compound; symmetry; case; method; phonon-limited electrical resistivity at 300 K (r2SCAN, including any spin-orbit correction) [μΩ·cm]; r2SCAN electron mean free path at 300 K, including any spin-orbit correction [nm]
tetragonal Y4GaSe3; No. 139; spin-orbit: if heavy; phonons alone in r²SCAN, at 300 K; 26.86; 11.9